{"compound": "ilmenite-type CaSnO3", "system": "Sr at the Ca position (SrCa), site fraction 1/6", "method": "PBEsol", "substitution energy [eV]": 0.39}
{"compound": "Nb2Pd9In", "space_group": "P4/mmm", "system": "Pt substituting for Pd (site 4 of 4), 1 in 18", "method": "OFR2", "remark": "doubtful: it includes the strain energy of another functional's geometry", "substitution energy [eV]": -0.26}
{"compound": "SnGeSi4", "space_group": "Pm, No. 6", "system": "Ga at the Si position (GaSi) (site 4 of 8), site fraction 1/16", "method": "r²SCAN+rVV10", "remark": "doubtful", "substitution energy [eV]": -0.13}
{"compound": "omega-Ti", "system": "Si on a lattice site (SiTi) (11-fold site), site fraction 1/36", "method": "r²SCAN+SOC", "substitution energy [eV]": -1.13}
{"compound": "Ga8P5As3", "space_group": "P1", "system": "S substituting for As (site 3 of 3), 1 in 6", "method": "vdW-DF-C09", "remark": "doubtful: it includes the strain energy of another functional's geometry", "substitution energy [eV]": 0.05}
{"compound": "BaZnSn2", "space_group": "C2/c", "system": "Cu substituting for Zn, 1 in 8", "method": "HSE06", "substitution energy [eV]": -0.01}
{"compound": "BaMgS2O8", "space_group": "R-3", "system": "Nb substituting for S, 1 in 8", "method": "PBEsol", "substitution energy [eV]": 0.17}
{"compound": "rocksalt MgSe", "system": "Sn at the Mg position (SnMg), site fraction 1/27", "method": "r2SCAN", "substitution energy [eV]": 2.65}
{"compound": "Sr2Cu2SSeF2", "space_group": "P4mm, No. 99", "system": "Zn at the Cu position (ZnCu), site fraction 1/8", "method": "r²SCAN+rVV10", "substitution energy [eV]": 1.39}
{"compound": "Fr2LaAgBr6", "space_group": "Fm-3m, No. 225", "system": "Cl at the Br position (ClBr), site fraction 1/18", "method": "PET-MAD-S 1.6 (machine-learned potential)", "substitution energy [eV]": -0.40}
{"compound": "TiPd2Zn", "space_group": "I4/mmm, No. 139", "system": "Nb at the Ti position (NbTi), site fraction 1/8", "method": "PET-OMat-S (machine-learned potential)", "substitution energy [eV]": 1.07}
{"compound": "Zr3SSe3Te2", "space_group": "P3m1", "system": "P substituting for Te (site 1 of 2), 1 in 8", "method": "r²SCAN+D3(BJ)", "substitution energy [eV]": 1.08}
{"compound": "CdI2-type SiS2", "system": "Nb at the Si position (NbSi), site fraction 1/9", "method": "rVV10", "substitution energy [eV]": -0.50}
{"compound": "LaPd6In", "space_group": "P4/mmm, No. 123", "system": "Hg at the In position (HgIn), site fraction 1/4", "method": "r²SCAN+D3(BJ)-ATM", "substitution energy [eV]": 1.40}
{"compound": "SnGeSi6", "space_group": "Pmm2, No. 25", "system": "P at the Ge position (PGe), site fraction 1/4", "method": "r2SCAN", "remark": "doubtful", "substitution energy [eV]": 0.30}
{"compound": "Cu10Sn3", "space_group": "P6_3/m, No. 176", "system": "Ni at the Cu position (NiCu) (site 1 of 4), site fraction 1/20", "method": "PET-OMat-S (machine-learned potential)", "substitution energy [eV]": -0.03}
{"compound": "GaAl5As3Sb3", "space_group": "Pmm2, No. 25", "system": "Si at the Sb position (SiSb) (site 1 of 3), site fraction 1/6", "method": "r2SCAN", "substitution energy [eV]": 1.16}
{"compound": "Sc5Te8", "space_group": "C2/m, No. 12", "system": "Se at the Te position (SeTe) (site 2 of 3), site fraction 1/16", "method": "OFR2", "remark": "doubtful: it includes the strain energy of another functional's geometry", "substitution energy [eV]": -0.71}
{"compound": "BeHgS2", "space_group": "P-4m2, No. 115", "system": "B at the Be position (BBe), site fraction 1/8", "method": "LDA", "remark": "doubtful: it includes the strain energy of another functional's geometry", "substitution energy [eV]": 3.10}
{"compound": "NaZnSO4F", "space_group": "C2/c, No. 15", "system": "Cl at the O position (ClO) (site 2 of 2), site fraction 1/16", "method": "MS-PBEl", "remark": "doubtful: it includes the strain energy of another functional's geometry", "substitution energy [eV]": 2.80}
{"compound": "CsNbCl6", "space_group": "R-3m, No. 166", "system": "Sn at the Nb position (SnNb), site fraction 1/4", "method": "r2SCAN", "substitution energy [eV]": 4.24}
{"compound": "TaSe3", "space_group": "P2_1/m, No. 11", "system": "Mg at the Ta position (MgTa) (site 2 of 2), site fraction 1/8", "method": "MACE-MPA-0 (machine-learned potential)", "remark": "doubtful: it includes the strain energy of another functional's geometry", "substitution energy [eV]": 1.04}
{"compound": "Sn3Ge2S2Se8", "space_group": "P-3m1, No. 164", "system": "Bi at the S position (BiS), site fraction 1/6", "method": "vdW-DF-cx", "remark": "doubtful: it includes the strain energy of another functional's geometry", "substitution energy [eV]": 1.91}
{"compound": "ramsdellite TiO2", "space_group": "Pnma, No. 62", "system": "H at the O position (HO) (site 2 of 2), site fraction 1/16", "method": "rMS-RPBEl", "remark": "doubtful: it includes the strain energy of another functional's geometry", "substitution energy [eV]": 3.89}
{"compound": "GeSiC3", "space_group": "R-3m, No. 166", "system": "P at the Si position (PSi), site fraction 1/8", "method": "PET-OMat-S (machine-learned potential)", "substitution energy [eV]": 0.82}
{"compound": "Nb5Se4", "space_group": "I4/m, No. 87", "system": "Rh at the Nb position (RhNb) (12-fold site), site fraction 1/15", "method": "PET-OMAD-S (machine-learned potential)", "substitution energy [eV]": 0.51}
{"compound": "InAl5Sb6", "space_group": "P3m1, No. 156", "system": "Pb at the In position (PbIn), site fraction 1/4", "method": "PBEsol+D3(BJ)", "remark": "doubtful: it includes the strain energy of another functional's geometry", "substitution energy [eV]": 1.15}
{"compound": "stannite Cu2ZnGeSe4", "space_group": "I-42m, No. 121", "system": "Ga at the Zn position (GaZn), site fraction 1/4", "method": "PET-MAD-S 1.6 (machine-learned potential)", "substitution energy [eV]": 0.61}
{"compound": "BaSr2AlO4F", "space_group": "I4/mcm, No. 140", "system": "Bi at the Sr position (BiSr), site fraction 1/8", "method": "SCAN+rVV10", "remark": "doubtful: it includes the strain energy of another functional's geometry", "substitution energy [eV]": 6.79}
{"compound": "Ca2Pt4Al3Si", "space_group": "P-4m2, No. 115", "system": "Sn at the Al position (SnAl) (5-fold site), site fraction 1/12", "method": "HSE06", "substitution energy [eV]": 0.94}
{"compound": "K2InBiBr6", "space_group": "R3, No. 146", "system": "Zn at the In position (ZnIn), site fraction 1/4", "method": "r2SCAN", "remark": "doubtful", "substitution energy [eV]": 1.13}
{"compound": "MgZrAu6", "space_group": "C2/m, No. 12", "system": "Ti at the Zr position (TiZr), site fraction 1/4", "method": "PET-OMat-S (machine-learned potential)", "substitution energy [eV]": 0.72}